Simulation summary

At the r2SCAN level, CTAS (CTAS) shows a refractive index n_⊥ for polarisation normal to c of 1.744 and a refractive index for light polarized along the c axis of 1.782.
At the r2SCAN level, Ca2InGaS5 [Cmc21] shows a refractive index n_a (E ∥ a) of 2.445, a n_b of 2.370 and a refractive index for light polarized along the c axis of 2.398.